DFT results

Lu₂Se₃ (R3̄c, no. 167)
functional: r2SCAN+SOC
unit-cell volume (hexagonal axes, 30 atoms): 809.2 Å³